{"compound": "CuMnSe2O8", "space_group": "C2/m", "method": "r2SCAN+U", "ΔE to next VB (same spin) [eV]": 0.30}
{"compound": "Fe2CuLi3O6", "space_group": "C2/m", "method": "r2SCAN+U", "ΔE to next VB (same spin) [eV]": 0.02}
{"compound": "PuCdRbBr6", "space_group": "P-31c", "method": "r2SCAN+rVV10", "ΔE to next VB (same spin) [eV]": 0.00, "energy separation between the spin-up and spin-down valence-band maxima [eV]": 1.73}
{"compound": "KCu3F8", "space_group": "C2/m", "method": "r2SCAN", "ΔE to next VB (same spin) [eV]": 0.18}
{"compound": "Ac6NpO12", "space_group": "R-3", "method": "r2SCAN", "ΔE to next VB (same spin) [eV]": 0.31, "energy separation between the spin-up and spin-down valence-band maxima [eV]": 0.33}
{"compound": "CuLi2SiO4", "space_group": "I-42m", "method": "r2SCAN", "ΔE to next VB (same spin) [eV]": 0.00}
{"compound": "CsCdUI6", "space_group": "P312", "method": "r2SCAN+U", "ΔE to next VB (same spin) [eV]": 0.00, "energy separation between the spin-up and spin-down valence-band maxima [eV]": 1.47}
{"compound": "MgMnGe2O6", "space_group": "C2/c", "method": "r2SCAN+U", "ΔE to next VB (same spin) [eV]": 0.00}
{"compound": "V2CrO6", "space_group": "P-1", "method": "r2SCAN+U", "ΔE to next VB (same spin) [eV]": 0.03}
{"compound": "MnMgAc2O6", "space_group": "Fm-3m", "method": "r2SCAN+U", "ΔE to next VB (same spin) [eV]": 0.00}
{"compound": "BiCo3O8", "space_group": "P21", "method": "r2SCAN+U", "ΔE to next VB (same spin) [eV]": 0.01}
{"compound": "IrBiAc2O8", "space_group": "P-1", "method": "r2SCAN", "ΔE to next VB (same spin) [eV]": 0.11}
{"compound": "VInScCl6", "space_group": "P-31c", "method": "r2SCAN+U+rVV10", "ΔE to next VB (same spin) [eV]": 0.00}
{"compound": "Cu2GdO4", "space_group": "C2/c", "method": "r2SCAN", "ΔE to next VB (same spin) [eV]": 0.80}
{"compound": "PaSc3Rb3Te8", "space_group": "R-3m", "method": "r2SCAN+rVV10", "ΔE to next VB (same spin) [eV]": 0.80, "energy separation between the spin-up and spin-down valence-band maxima [eV]": 0.70}
{"compound": "Na2FeU2(C2O4)6·4H2O", "space_group": "P-1", "method": "r2SCAN+U", "ΔE to next VB (same spin) [eV]": 1.71, "energy separation between the spin-up and spin-down valence-band maxima [eV]": 0.54}
{"compound": "MoInSr2O6", "space_group": "I4/mmm", "method": "r2SCAN+U", "ΔE to next VB (same spin) [eV]": 1.48}
{"compound": "BiCoF5", "space_group": "C2/c", "method": "r2SCAN+U", "ΔE to next VB (same spin) [eV]": 0.00}
{"compound": "Cs3PuO4(OH)2·3H2O", "space_group": "C2/c", "method": "r2SCAN", "ΔE to next VB (same spin) [eV]": 0.00, "energy separation between the spin-up and spin-down valence-band maxima [eV]": 0.12}
{"compound": "C12H13CuN3O6", "space_group": "P-1", "method": "r2SCAN+rVV10", "ΔE to next VB (same spin) [eV]": 0.06}
{"compound": "FeSr2SbO6", "space_group": "C2/m", "method": "r2SCAN+U", "ΔE to next VB (same spin) [eV]": 0.18}
{"compound": "Al4EuS7", "space_group": "Pmn21", "method": "r2SCAN", "ΔE to next VB (same spin) [eV]": 0.00, "energy separation between the spin-up and spin-down valence-band maxima [eV]": 2.33}
{"compound": "TlPbUCl6", "space_group": "P-31c", "method": "r2SCAN+U", "ΔE to next VB (same spin) [eV]": 0.00, "energy separation between the spin-up and spin-down valence-band maxima [eV]": 2.33}
{"compound": "BaVTeO6", "space_group": "P-31c", "method": "r2SCAN", "ΔE to next VB (same spin) [eV]": 0.00}
{"compound": "FeLiF5", "space_group": "C2/c", "method": "r2SCAN+U", "ΔE to next VB (same spin) [eV]": 0.00}
{"compound": "AgClF", "space_group": "C2/c", "method": "r2SCAN", "ΔE to next VB (same spin) [eV]": 0.11}
{"compound": "gadolinium hafnate", "space_group": "C2/m", "method": "r2SCAN", "ΔE to next VB (same spin) [eV]": 0.18}
{"compound": "Co4Gd8Ba5O21", "space_group": "I4/m", "method": "r2SCAN+U", "ΔE to next VB (same spin) [eV]": 0.00}
{"compound": "SrAuF4", "space_group": "I4/mcm", "method": "r2SCAN", "ΔE to next VB (same spin) [eV]": 0.00}
{"compound": "Sr3PuRe2N8", "space_group": "P-3m1", "method": "r2SCAN", "ΔE to next VB (same spin) [eV]": 0.07}
{"compound": "Cs2Np2O7", "space_group": "C2/m", "method": "r2SCAN", "ΔE to next VB (same spin) [eV]": 0.51}
{"compound": "copper(II) fluoride", "space_group": "Pbca", "method": "r2SCAN", "ΔE to next VB (same spin) [eV]": 0.00}